First-principles data

* LaMnRuSi2 (I-4m2): r2SCAN elastic constant (C11) 221 GPa, elastic constant (C12) 83.9 GPa, elastic constant (C13) 81.6 GPa, elastic constant (C33) 158 GPa, elastic constant (C44) 97.2 GPa, elastic constant (C66) 92.6 GPa